First-principles data

## KCrP2S7 (C2)
r2SCAN meta-GGA results
entropy of lattice vibrations at 50 K: 43 J/(mol K)
entropy of lattice vibrations at 100 K: 110 J/(mol K)
entropy of lattice vibrations at 200 K: 227 J/(mol K)
entropy of lattice vibrations at 298 K: 314 J/(mol K)
entropy of lattice vibrations at 600 K: 490 J/(mol K)
entropy of lattice vibrations at 1000 K: 625 J/(mol K)